Simulation summary

According to r2SCAN, Pd2Mg2Ca in P4/mbm has an energy above hull of 71 meV/atom, a cohesive energy of 3.32 eV/atom, a states at Fermi level of 0.38 per eV per atom, an unenhanced Sommerfeld coefficient of 4.50 mJ/(mol K²) and a density of 5.25 g/cm³.
At the r2SCAN+rVV10 level, BiPd2Sr in R-3m shows an energy above hull of 73 meV/atom, a cohesive energy of 3.95 eV/atom, a states at Fermi level of 0.53 per eV per atom, an unenhanced Sommerfeld coefficient of 5.04 mJ/(mol K²), a density of 8.66 g/cm³ and a formation energy with spin-orbit coupling of -0.567 eV/atom.
According to r2SCAN+rVV10, Ca6RhPt in Amm2 has an energy above hull of 13 meV/atom, a cohesive energy of 3.59 eV/atom, a states at Fermi level of 0.54 per eV per atom, an unenhanced Sommerfeld coefficient of 10.16 mJ/(mol K²), a density of 3.74 g/cm³ and a formation energy with spin-orbit coupling of -0.420 eV/atom.
According to r2SCAN, CoFeNpP2 in I-4m2 has an energy above hull of 0.0 meV/atom, a cohesive energy of 4.96 eV/atom, a states at Fermi level of 0.33 per eV per atom, an unenhanced Sommerfeld coefficient of 3.95 mJ/(mol K²), a density of 9.36 g/cm³ and a formation energy with spin-orbit coupling of -0.830 eV/atom.
According to r2SCAN, Ca2Pd2Pt in Immm has an energy above hull of 31 meV/atom, a cohesive energy of 4.40 eV/atom, a states at Fermi level of 0.27 per eV per atom, an unenhanced Sommerfeld coefficient of 3.20 mJ/(mol K²), a density of 7.79 g/cm³ and a formation energy with spin-orbit coupling of -0.769 eV/atom.
According to r2SCAN+U+rVV10, CrCs2BrCl5 in Fmm2 has an energy above hull of 100 meV/atom, a states at Fermi level of 0.28 per eV per atom, an unenhanced Sommerfeld coefficient of 5.94 mJ/(mol K²) and a density of 3.65 g/cm³.
At the r2SCAN level, Cu6AlSn in Pmm2 shows an energy above hull of 35 meV/atom, a cohesive energy of 3.85 eV/atom, a states at Fermi level of 0.28 per eV per atom, an unenhanced Sommerfeld coefficient of 5.36 mJ/(mol K²), a density of 8.38 g/cm³ and a formation energy with spin-orbit coupling of -0.067 eV/atom.
According to r2SCAN, Al11IrSr in C2/m has an energy above hull of 65 meV/atom, a cohesive energy of 3.99 eV/atom, a states at Fermi level of 0.35 per eV per atom, an unenhanced Sommerfeld coefficient of 10.9 mJ/(mol K²), a density of 4.26 g/cm³ and a formation energy with spin-orbit coupling of -0.262 eV/atom.